Computed values

formula	space group	system	theory	remark	result
Mg₃MoN₃	No. 63	600 K	DFT-r2SCAN	-	cutoff frequency for 50% of the phonon heat transport 78 cm⁻¹; cutoff frequency for 90% of the phonon heat transport 250 cm⁻¹
Nb₂V₃W₂	No. 12	-	DFT-r2SCAN	-	volume 15 Å3/atom
Tl2MnCrBr6	I4/m	-	DFT-HSE06	-	theoretical band gap 2.7 eV
RuHCl₆	No. 12	-	r²SCAN+rVV10	-	Néel transition temperature 82 K; T_MFA 113 K; Weiss temperature θW -133 K; energy width of the spin-wave spectrum 20 meV; largest spin-wave velocity 13 km/s; spin-wave velocity along the slowest direction 7.6 km/s
Ba2Au2Al6Si3	I4mm	-	DFT-HSE06	-	mean density of states in a window of roughly ±0.4 eV centred on EF 0.255 states/eV per atom
Ti9V15O56	R3	-	r²SCAN+U	the magnetic order is undecided	maximum local magnetic moment 0.19 μ_B; net magnetization 0.01 T; magnetic energy difference ΔE = E_other − EFM (lowest-energy other order) 0.0 meV per magnetic atom
BiScV₂O₈	No. 164	hole carriers	r²SCAN + spin-orbit coupling	-	thermopower S with 1e+18 carriers/cm³ at 600 K 741 uV/K; thermopower S with 1e+19 carriers/cm³ at 600 K 542 uV/K; thermopower S with 1e+20 carriers/cm³ at 600 K 345 uV/K; thermopower S with 1e+21 carriers/cm³ at 600 K 153 uV/K
NaCuZrSe₃	No. 63	-	DFT-r2SCAN	-	density 5.20 g/cc; ΔE vs. competing phases 8 meV atom⁻¹; E_coh 4.29 eV/atom